Computed values

When SnGeF$_6$ (C2/m) is calculated with r2SCAN meta-GGA, the Ge 4p PDOS per atom integrated over occupied states is 0.7, the germanium 4p band centre (filled states only, valence band top at zero) is -5.34 eV, the F 2p PDOS per atom integrated over occupied states is 5.6 and the fluorine 2p band centre (filled states only, valence band top at zero) is -3.34 eV.
We ran r2SCAN meta-GGA on K$_2$AgAsO$_4$ (I$\bar{4}$) and found that its As 4p PDOS per atom integrated over occupied states is 1.2, its arsenic 4p band centre (filled states only, valence band top at zero) is -5.19 eV, its O 2p PDOS per atom integrated over occupied states is 5.1 and its oxygen 2p band centre (filled states only, valence band top at zero) is -2.96 eV.
When CoAg$_5$ (Cmmm) is calculated with vdW-DF-cx (remark: not the ground state), the theoretical bandgap energy is 0.0 eV.
We ran r2SCAN + spin-orbit coupling on AgI$_3$O$_8$ (Pnc2) and found that its hole-band spin splitting is 85 meV, its linear spin-splitting coefficient for holes is 0.40 eV Å, its CB spin splitting is 21 meV and its conduction-band spin-splitting constant α is 0.22 eV Å.
When Mn$_2$Zn$_5$ (C2/c) is calculated with DFT (PBEsol) (remark: not the ground state), the theoretical bandgap energy is 0.0 eV.
When Li$_2$MnTi$_2$S$_6$ (C2/m) is calculated with r2SCAN meta-GGA, the formation enthalpy is -1.4 eV/atom.
When EuMn(CO$_3$)$_2$ (R$\bar{3}$) is calculated with HSE06 hybrid DFT, the theoretical lowest direct bandgap is 3.08 eV.
When CaIn$_2$ (P6$_3$/mmc) (+1.5% isotropic strain within the (11$\bar{2}$0) plane) is calculated with PET-OMat-S (machine-learned potential), the volume per atom is 28 A^3/atom.
We ran AMSET without the carriers' screening of phonons (r2SCAN's bands fitted to HSE06's, with spin-orbit coupling) on As$_2$Te$_2$Se (P2$_1$/c) (temperature: 600, bands: hse06, carriers: electrons, doping: 19) and found that its electron mobility at 600 K (AMSET) is 37 cm² V⁻¹ s⁻¹, its μ$_e$ (AMSET, 600 K, second-best axis) is 19 cm² V⁻¹ s⁻¹, its fraction of electron scattering due to polar phonons in the pure crystal at 600 K is 92 %, its polar optical phonon scattering rate of electrons in the pure crystal at 600 K is 73.4 per ps, its electron mobility at n = 10¹⁹ cm⁻³ and 600 K (AMSET) is 32 cm² V⁻¹ s⁻¹ and its AMSET n-type conductivity at 600 K for n = 10¹⁹ cm⁻³ is 51 S/cm.
We ran DFT (PBEsol) on SrNb$_8$O$_{14}$ (Pbam) and found that its theoretical bandgap energy is 0.2 eV.
When V$_{\mathrm{N}}$ in GaAlN$_2$ (Pmc2$_1$) (Wyckoff site 2b, x = 0.5, y = 0.34, z = 0.87) is calculated with DD-RSH-CAM (remark: further charges may be stable), the transition level ε(0/-) measured from the VBM is 4.65 eV and the transition level ε(0/-) measured down from the CBM is 0.37 eV.
When neutral Ni$_{\mathrm{Mg}}$ (site 2 of 3) in Mg$_6$CrNiO$_8$ (P4/mmm) (32-atom supercell) is calculated with DFT (PBEsol), the D(E) averaged from about 0.4 eV below to about 0.4 eV above E$_F$ is 0.234 states/eV per atom, the electron spin polarization in an energy window around E$_F$ is -51.76 %, the total magnetic moment per cell is 10.95 Bohr magnetons and the max. atomic spin moment m$_s$ is 2.798 Bohr magnetons.
We ran r2SCAN meta-GGA on a dilute Ta impurity in orthorhombic CoSe$_2$ (remark: it replaces Co; with a chemical potential of -1.01 eV for the replaced atom) and found that its solution energy E$_{sol}$ (elemental solute reference) is -0.85 eV.
We ran r2SCAN+U on LiCrMo2O8 (P-1) and found that its Mo–O nearest-neighbor distance is 1.71 angstrom, its Cr–O nearest-neighbor distance is 1.96 angstrom and its Li–O nearest-neighbor distance is 1.97 angstrom.
When Mg$_3$BN$_3$ (P4/mmm) (at 12 GPa) is calculated with DFT (PBEsol) (remark: without LO-TO splitting), the highest optical phonon frequency at Γ is 1805 cm^-1.
We ran HSE06 hybrid DFT on a disordered solid solution of Mg$_{0.25}$Mn$_{0.75}$V$_2$O$_4$ (I4$_1$/a) and found that its theoretical bandgap energy is 2.5 eV.